Q: What does r2SCAN+rVV10 give for KLiCu2Te2 (P-3m1)?
A: The net moment is 0.00 μB/formula unit.

Task: estimate the r²SCAN result for the lutetium manganese boride LuMnB$_4$ (Cmmm).
Answer: net magnetic moment 0.00 μB per formula unit

Task: estimate the r²SCAN result for Ca$_2$PN$_3$ (Cmce).
Answer: total magnetic moment 0.00 μB/formula unit

Task: estimate the PBEsol+SOC result for URu3B2 (P6/mmm).
Answer: total spin moment 0.98 μB/formula unit